Calculated properties

Boltzmann equation in PET-MAD, on a structure that the potential relaxed and DFT didn't gives LiBa2ReO6 (Fm-3m, No. 225) (temperature: 300) a fractional contribution of the wave-like channel to κ_ph at T = 300 K from the BTE using a machine-learning potential (MLP) of 9 %, a τ_4ph⁻¹/τ_tot⁻¹ for heat-carrying phonons at T = 300 K (machine-learned potential, Boltzmann equation) of 10 % and a phonon mean free path at 50% cumulative lattice thermal conductivity at 300 K (BTE, machine-learning potential) of 17.7 nm.

r2SCAN meta-GGA gives MoFeGe3 (P-4c2) a cell volume per atom of 15.8 Å³/atom.

GW (G₀W₀@PBE) gives Al2PSb (P-4m2, No. 115) (uniaxial strain ε = +2% along [100]) a calculated E_g of 1.11 eV.

HSE06 hybrid DFT gives Tl2SnI4 (Pbam, No. 55) a calculated E_g of 2.48 eV.

DFT (PBE) predicts that the P_S defect (5-fold site) in CuS (Cmcm, No. 63) (with 16.7% phosphorus) has a DOS within ~0.4 eV of E_F of 0.408 states/eV per atom.

rev-vdW-DF2 predicts that a nanosheet of WMoO6 (Amm2, No. 38) (2 monolayers) has a cleaving energy of 0.30 J/m^2.

r2SCAN+rVV10 predicts that Na4SrAs2 (R-3m, No. 166) has a magnetic moment of 0.00 μB/atom.

DFT (PBE) predicts that MgCdTe2 (R3m, No. 160) has an energy relative to the Cm phase of -2.60 meV/atom.